With r2SCAN+U and HSE06, we obtain for GaVO3 (space group P21/m, No. 11) an electronic permittivity of 3.91, an ionic permittivity of 6.02, a refractive index of 1.98, a birefringence of 0.155, a reflectance below the gap of 0.108 and an electronic polarisability of 6.68 Å³ per formula unit. With r2SCAN+U and HSE06, we obtain for KNaFeSi4O10 (space group P-1, No. 2) an electronic permittivity of 2.40, an ionic permittivity of 3.62, a refractive index of 1.55, a birefringence of 0.029, a reflectance below the gap of 0.046 and an electronic polarisability of 17.8 Å³ per formula unit. As measured, it has a refractive index of 1.56 (fenaksite, at 589 nm, middle principal value, natural sample).